Calculated properties

triclinic C24H22O12P4Rb2 (P-1)
functional: r2SCAN+rVV10
hole mass (at 21° from the normal to the bc plane): 6.1 m_e
hole mass (at 17° from [1−10]): 26 m_e